At the r2SCAN+rVV10 level, Hf-Sr-Zr-O glass (cation ratio Hf:Sr:Zr = 70:19:11) (remark: a learned potential made the glass) shows a vibrational entropy at 300 K of 2.61 k_B per atom and a zero-point energy of 64.0 meV/atom.
According to PBEsol+DMFT, A15 PbV$_3$ has an electronic heat capacity coefficient γ of 19.080 mJ/(mol K²).
According to DFT-r2SCAN, CoFe (Cm, No. 8) has an energy above hull of 69 meV/atom, a cohesive energy of 4.85 eV/atom, a states at Fermi level of 0.53 per eV per atom, an unenhanced Sommerfeld coefficient of 2.50 mJ/(mol K²) and a density of 8.37 g/cm³. Measurements on CoFe (phase not stated) find a density of 8.3 g/cm³ (Permendur, nominal 50% Co).
According to DFT-r2SCAN, MgPd2ZnAl2 (P-3m1) has an energy above hull of 85 meV/atom, a cohesive energy of 3.69 eV/atom, a states at Fermi level of 0.21 per eV per atom, an unenhanced Sommerfeld coefficient of 3.00 mJ/(mol K²) and a density of 6.64 g/cm³.
At the DFT-r2SCAN level, Ga$_3$Ir$_4$HfY$_2$ (P-4m2, No. 115) shows an energy above hull of 66 meV/atom, a cohesive energy of 6.02 eV/atom, a states at Fermi level of 0.43 per eV per atom, an unenhanced Sommerfeld coefficient of 10.0 mJ/(mol K²), a density of 11.84 g/cm³ and a formation energy with spin-orbit coupling of -0.843 eV/atom.
At the r2SCAN, quasi-harmonic to first order, at constant pressure, with the electrons' part, if any level, fergusonite NbTbO$_4$ shows a heat capacity at constant pressure at 300 K by r2SCAN of 115.8 J/(mol K).
According to DFT-r2SCAN, Fe$_4$ZrB (P6/mmm, No. 191) has an energy above hull of 140 meV/atom, a cohesive energy of 5.27 eV/atom, a states at Fermi level of 0.53 per eV per atom, an unenhanced Sommerfeld coefficient of 7.44 mJ/(mol K²) and a density of 7.33 g/cm³.
According to DFT-r2SCAN, ZrMnAl5 (P4/mmm) has an energy above hull of 66 meV/atom, a cohesive energy of 4.19 eV/atom, a states at Fermi level of 0.29 per eV per atom, an unenhanced Sommerfeld coefficient of 4.76 mJ/(mol K²) and a density of 3.98 g/cm³.
According to DFT-r2SCAN, hexagonal Co$_7$La$_2$ has an energy above hull of 97 meV/atom, a cohesive energy of 4.48 eV/atom, a states at Fermi level of 1.00 per eV per atom, an unenhanced Sommerfeld coefficient of 21.15 mJ/(mol K²) and a density of 8.27 g/cm³.
At the DFT-r2SCAN level, Pd$_6$Ni$_2$Fe (Fmmm, No. 69) shows an energy above hull of 0.0 meV/atom, a cohesive energy of 4.39 eV/atom, a states at Fermi level of 0.63 per eV per atom, an unenhanced Sommerfeld coefficient of 13.41 mJ/(mol K²) and a density of 10.88 g/cm³.
According to PBEsol+DMFT, a (110) slab of Zn$_2$PdNb (P4/mmm, No. 123) (4.1 Å slab) has an electronic heat capacity coefficient γ of 11.048 mJ/(mol K²).
At the r2SCAN+U level, Ni$_2$P$_5$O$_{15}$ (P2/c, No. 13) shows a vibrational entropy (50 K) of 24 J/(mol K), a vibrational entropy (100 K) of 88 J/(mol K), a vibrational entropy (200 K) of 229 J/(mol K), a vibrational entropy (298 K) of 352 J/(mol K), a vibrational entropy (600 K) of 642 J/(mol K) and a vibrational entropy (1000 K) of 895 J/(mol K).